Calculated properties

HSE06 run on PtAu2Cu intermetallic (space group Cmmm, #65) finished: cell volume (8 atoms) = 125.6 Å³
MACE-MPA-0 (machine-learned potential) run on MoRu3 intermetallic (space group Pmm2, #25) finished: cell volume (4 atoms) = 57.74 Å³
PBEsol run on YAlSi2 (space group P-3m1) finished: cell volume (8 atoms) = 153.4 Å³
r2SCAN+rVV10 run on Y8Bi3AsTe4 (space group R-3m, #166) finished: cell volume (hexagonal axes) = 1404 Å³, number of atoms in the cell = 48
AM05 run on bismuth antimonide BiSb (space group F-43m, #216) finished: cell volume (Z = 4) = 358.3 Å³, volume per atom = 44.79 Å³
GAM run on BaSn2 intermetallic (space group P-3m1, #164) finished: cell volume (Z = 1) = 118.4 Å³
r2SCAN+U+rVV10 run on cobalt tin tungsten oxide CoSnWO6 (space group P-31c, #163) finished: cell volume = 199.1 Å³, number of atoms in the cell = 18
rMS-RPBEl run on ScPtCoCu intermetallic (space group Pmmm, #47) finished: cell volume (4 atoms) = 56.72 Å³
PET-OMat-S (machine-learned potential) run on Hg2SeTe (space group P3m1, #156) finished: cell volume = 135.6 Å³, number of formula units Z = 1
r2SCAN+rVV10 run on francium potassium sulfide FrKS3 (space group Cmc21, #36) finished: cell volume = 618.6 Å³, number of atoms in the cell = 20
PET-OMat-S (machine-learned potential) run on vanadium oxide VO2 (space group I4/mmm, #139) finished: cell volume = 596.1 Å³, number of atoms in the cell = 24
HSE06 run on potassium indium bismuth iodide K2InBiI6 (space group R3, #146) finished: cell volume (hexagonal axes, Z = 3) = 1446 Å³